When I4/m Ti5Te4(100) on Pnma Ca2SiO4(010) is calculated with r2SCAN+rVV10 (remark: this method failed a lab check: work of separation), the ideal work of separation is 0.665 J/m2. When Sn$_3$AlZn$_4$Sr$_2$ (P$\bar{4}$m2, #115) is calculated with r2SCAN, the density of states at the Fermi level with spin-orbit coupling is 0.22 per eV per atom.